Simulation summary

Crystal	Space group	Theory	Result
orthorhombic Al2SrSe4	Cccm, orthorhombic	r2SCAN+rVV10	electron density of states mass 0.66 m_e; effective density of conduction states at 300 K 1.4e+19 per cm³; distance to the next conduction band 0.03 eV; hole mass 0.85 m_e; hole density of states mass 2.1 m_e; effective density of valence states at 300 K 7.7e+19 per cm³
tetragonal HgAg2F8	P4/mcc, tetragonal	DFT-r2SCAN	electron density of states mass 2.4 m_e; effective density of conduction states at 300 K 9.6e+19 per cm³; distance to the next conduction band 0.33 eV; hole mass 3.0 m_e; hole density of states mass 4.5 m_e; effective density of valence states at 300 K 2.4e+20 per cm³
triclinic C20H18N4O4	P-1, triclinic	r2SCAN+rVV10	electron density of states mass 2.6 m_e; effective density of conduction states at 300 K 1e+20 per cm³; distance to the next conduction band 1.33 eV; hole mass 8.7 m_e; hole density of states mass 10 m_e; effective density of valence states at 300 K 8.5e+20 per cm³
tetragonal Ca2Rb3F7	I4/mmm, tetragonal	DFT-r2SCAN	electron density of states mass 0.57 m_e; effective density of conduction states at 300 K 1.1e+19 per cm³; distance to the next conduction band 1.30 eV; hole mass 16 m_e; hole density of states mass 16 m_e; effective density of valence states at 300 K 1.6e+21 per cm³
monoclinic CuFrCl3	C2/c, monoclinic	r2SCAN+rVV10	electron density of states mass 7.8 m_e; effective density of conduction states at 300 K 5.4e+20 per cm³; distance to the next conduction band of its spin 0.00 eV; hole mass 5.7 m_e; hole density of states mass 6.0 m_e; effective density of valence states at 300 K 3.7e+20 per cm³
triclinic C12H19NOZn	P-1, triclinic	r2SCAN+rVV10	electron density of states mass 8.2 m_e; effective density of conduction states at 300 K 5.9e+20 per cm³; distance to the next conduction band 0.13 eV; hole mass 5.3 m_e; hole density of states mass 5.0 m_e; effective density of valence states at 300 K 2.8e+20 per cm³
monoclinic C11H20N2O2	Pc, monoclinic	r2SCAN+rVV10	electron density of states mass 7.3 m_e; effective density of conduction states at 300 K 5e+20 per cm³; distance to the next conduction band 0.00 eV; hole mass 11 m_e; hole density of states mass 8.1 m_e; effective density of valence states at 300 K 5.8e+20 per cm³
monoclinic Ca2BaF6	C2/m, monoclinic	DFT-r2SCAN	electron density of states mass 0.62 m_e; effective density of conduction states at 300 K 1.2e+19 per cm³; distance to the next conduction band 1.71 eV; hole mass 11 m_e; hole density of states mass 12 m_e; effective density of valence states at 300 K 1e+21 per cm³
LiCuSnS3	P21/m	DFT-r2SCAN	electron density of states mass 0.82 m_e; effective density of conduction states at 300 K 1.9e+19 per cm³; distance to the next conduction band 0.56 eV; hole mass 1.5 m_e; hole density of states mass 4.9 m_e; effective density of valence states at 300 K 2.7e+20 per cm³
t-SnBaF4	-	r2SCAN+rVV10	electron density of states mass 1.9 m_e; effective density of conduction states at 300 K 6.6e+19 per cm³; distance to the next conduction band 0.00 eV; hole mass 2.5 m_e; hole density of states mass 9.2 m_e; effective density of valence states at 300 K 7.1e+20 per cm³
monoclinic C14H16B2F4N4	P21/c, monoclinic	r2SCAN+rVV10	electron density of states mass 3.7 m_e; effective density of conduction states at 300 K 1.8e+20 per cm³; distance to the next conduction band 0.00 eV; hole mass 7.9 m_e; hole density of states mass 9.3 m_e; effective density of valence states at 300 K 7.1e+20 per cm³
monoclinic BiNaO2	C2/c, monoclinic	DFT-r2SCAN	electron density of states mass 0.45 m_e; effective density of conduction states at 300 K 7.5e+18 per cm³; distance to the next conduction band 1.54 eV; hole mass 0.84 m_e; hole density of states mass 1.1 m_e; effective density of valence states at 300 K 2.8e+19 per cm³
monoclinic V2ZrLi3S6	C2/m, monoclinic	DFT-r2SCAN	electron density of states mass 13 m_e; effective density of conduction states at 300 K 1.1e+21 per cm³; distance to the next conduction band of its spin 0.64 eV; hole mass 2.7 m_e; hole density of states mass 2.6 m_e; effective density of valence states at 300 K 1.1e+20 per cm³
monoclinic AlKSe2	C2/c, monoclinic	r2SCAN+rVV10	electron density of states mass 0.28 m_e; effective density of conduction states at 300 K 3.6e+18 per cm³; distance to the next conduction band 0.46 eV; hole mass 1.4 m_e; hole density of states mass 2.3 m_e; effective density of valence states at 300 K 8.8e+19 per cm³
monoclinic Bi2YCs3S6	C2/m, monoclinic	r2SCAN+rVV10	electron density of states mass 0.78 m_e; effective density of conduction states at 300 K 1.7e+19 per cm³; distance to the next conduction band 0.91 eV; hole mass 1.2 m_e; hole density of states mass 3.1 m_e; effective density of valence states at 300 K 1.4e+20 per cm³
Cs3Ti2Cl9	P63/mmc	r2SCAN+U+rVV10	electron density of states mass 23 m_e; effective density of conduction states at 300 K 2.7e+21 per cm³; distance to the next conduction band of its spin 0.00 eV; hole mass 30 m_e; hole density of states mass 18 m_e; effective density of valence states at 300 K 1.9e+21 per cm³
orthorhombic CrHPO3·2H2O	P212121, orthorhombic	r2SCAN+U	electron density of states mass 8.1 m_e; effective density of conduction states at 300 K 5.8e+20 per cm³; distance to the next conduction band of its spin 0.18 eV; hole density of states mass 34 m_e; effective density of valence states at 300 K 5.1e+21 per cm³; distance to the next valence band of its spin 0.00 eV
Li10Zn3Ge4O16	P1	DFT-r2SCAN	electron density of states mass 0.47 m_e; effective density of conduction states at 300 K 8e+18 per cm³; distance to the next conduction band 1.29 eV; hole mass 7.2 m_e; hole density of states mass 7.7 m_e; effective density of valence states at 300 K 5.4e+20 per cm³
rhombohedral InScO3	R-3, rhombohedral	DFT-r2SCAN	electron density of states mass 0.47 m_e; effective density of conduction states at 300 K 8e+18 per cm³; distance to the next conduction band 1.70 eV; hole mass 2.5 m_e; hole density of states mass 10 m_e; effective density of valence states at 300 K 7.9e+20 per cm³
tetragonal Tl2TeI2Br4	I4/m, tetragonal	r2SCAN+rVV10	electron density of states mass 1.9 m_e; effective density of conduction states at 300 K 6.7e+19 per cm³; distance to the next conduction band 0.74 eV; hole mass 1.9 m_e; hole density of states mass 2.4 m_e; effective density of valence states at 300 K 9.6e+19 per cm³
C15H16N2O5	P21	r2SCAN+rVV10	electron density of states mass 21 m_e; effective density of conduction states at 300 K 2.5e+21 per cm³; distance to the next conduction band 0.00 eV; hole mass 4.6 m_e; hole density of states mass 3.5 m_e; effective density of valence states at 300 K 1.6e+20 per cm³
monoclinic ZrCe2Rb2Se6	C2/m, monoclinic	r2SCAN+rVV10	electron density of states mass 1.3 m_e; effective density of conduction states at 300 K 3.7e+19 per cm³; distance to the next conduction band of its spin 0.16 eV; hole density of states mass 33 m_e; effective density of valence states at 300 K 4.7e+21 per cm³; distance to the next valence band of its spin 1.47 eV
cubic EuLiK2Cl6	Fm-3m, cubic	r2SCAN+rVV10	electron density of states mass 3.4 m_e; effective density of conduction states at 300 K 1.6e+20 per cm³; distance to the next conduction band of its spin 4.99 eV; distance to the conduction bottom of the other spin 4.04 eV; hole mass 2.6 m_e; hole density of states mass 4.7 m_e
monoclinic PaNa3Ge2S6	C2/m, monoclinic	DFT-r2SCAN	electron density of states mass 16 m_e; effective density of conduction states at 300 K 1.6e+21 per cm³; distance to the next conduction band 0.06 eV; hole mass 0.92 m_e; hole density of states mass 3.2 m_e; effective density of valence states at 300 K 1.4e+20 per cm³
monoclinic C20H12CuN2O4	C2/c, monoclinic	r2SCAN+rVV10	electron density of states mass 15 m_e; effective density of conduction states at 300 K 1.4e+21 per cm³; distance to the next conduction band of its spin 0.00 eV; distance to the conduction bottom of the other spin 0.13 eV; hole density of states mass 13 m_e; effective density of valence states at 300 K 1.2e+21 per cm³
rhombohedral CrMg2Lu3S8	R-3m, rhombohedral	DFT-r2SCAN	electron density of states mass 2.6 m_e; effective density of conduction states at 300 K 1e+20 per cm³; distance to the next conduction band of its spin 0.27 eV; hole mass 1.5 m_e; hole density of states mass 3.3 m_e; effective density of valence states at 300 K 1.5e+20 per cm³
orthorhombic CmClF2	Cmcm, orthorhombic	DFT-r2SCAN	electron density of states mass 12 m_e; effective density of conduction states at 300 K 1e+21 per cm³; distance to the next conduction band of its spin 0.00 eV; distance to the conduction bottom of the other spin 1.34 eV; hole mass 4.0 m_e; hole density of states mass 4.8 m_e
C4H5N3S	P-1	r2SCAN+rVV10	electron density of states mass 3.1 m_e; effective density of conduction states at 300 K 1.3e+20 per cm³; distance to the next conduction band 0.23 eV; hole mass 5.5 m_e; hole density of states mass 9.1 m_e; effective density of valence states at 300 K 6.9e+20 per cm³
rhombohedral Li7N2H	R-3m, rhombohedral	DFT-r2SCAN	electron density of states mass 1.1 m_e; effective density of conduction states at 300 K 2.7e+19 per cm³; distance to the next conduction band 1.62 eV; hole mass 1.6 m_e; hole density of states mass 4.3 m_e; effective density of valence states at 300 K 2.2e+20 per cm³
monoclinic Sc2SrSi3O10	P21/m, monoclinic	DFT-r2SCAN	electron density of states mass 24 m_e; effective density of conduction states at 300 K 3e+21 per cm³; distance to the next conduction band 0.00 eV; hole mass 6.5 m_e; hole density of states mass 6.3 m_e; effective density of valence states at 300 K 4e+20 per cm³
orthorhombic C12H8INO2	Fdd2, orthorhombic	r2SCAN+rVV10	electron density of states mass 6.5 m_e; effective density of conduction states at 300 K 4.2e+20 per cm³; distance to the next conduction band 0.00 eV; hole mass 1.3 m_e; hole density of states mass 4.1 m_e; effective density of valence states at 300 K 2.1e+20 per cm³
imiterite (Ag2HgS2)	P21/c	DFT-r2SCAN	electron density of states mass 0.19 m_e; effective density of conduction states at 300 K 2e+18 per cm³; distance to the next conduction band 1.69 eV; hole mass 1.3 m_e; hole density of states mass 2.2 m_e; effective density of valence states at 300 K 7.9e+19 per cm³